compound; symmetry; functional; remark; result
ZrRuSi2; Pmc21, #26; PW91; -; "conventional cell volume 128.8 Å³; number of atoms in the cell 8"
CaZn2WAs4; I-42m, #121; HSE06 hybrid DFT; -; cell volume V (Z = 2) 411.2 Å³
La6AlPb; P4/mmm, #123; PET-OMat-S (machine-learned potential); -; unit cell volume (8 atoms) 255.4 Å³
VRe; Pm-3m, #221; DFT (PBEsol); -; "unit cell volume 27.12 Å³; number of formula units Z 1"
InB4N5; Imm2, #44; GFN1-xTB (tight binding); doubtful: it relaxed to a cell whose proportions differ from the given one's by over 8%; "conventional cell volume 156.1 Å³; number of atoms in the cell 20"
HgZn3S4; P3m1, #156; Stillinger-Weber (force field); -; conventional cell volume (8 atoms) 168.4 Å³
CaMgS2; P4/mmm, #123; PET-OMAD-S (machine-learned potential); -; unit-cell volume (Z = 1) 80.31 Å³
Ta8CoNi3Al12; R-3m, #166; BEEF-vdW; -; volume of the conventional unit cell (hexagonal axes, 72 atoms) 1071 Å³
Ru4AlGe3; Im-3m, #229; DFT (PBE); -; "unit cell volume 220.5 Å³; number of formula units Z 2"
PbV2O6; Pmma; r2SCAN meta-GGA; -; "volume of the unit cell (Z = 2) 213.7 Å³; volume per atom 11.87 Å³"
V2GaN MAX phase; -; r2SCAN meta-GGA; -; conventional cell volume (Z = 2) 93.28 Å³
Lu2SnS4; P41212; r2SCAN meta-GGA; -; "unit cell volume (28 atoms) 728.8 Å³; volume per atom 26.03 Å³"
W4ZnB4; Immm, #71; DFT (PBE); -; "unit cell volume 196.7 Å³; number of atoms in the cell 18"
In4NP2As; P-4m2, #115; DFT-LDA; -; unit cell volume (8 atoms) 181.8 Å³
CAl4I6O; R3m; r2SCAN+D3(BJ); -; "cell volume V (hexagonal axes) 1265 Å³; number of formula units Z 3"
Hf2SnO6; P21/c, #14; r2SCANh; -; "unit cell volume 417.2 Å³; number of formula units Z 4"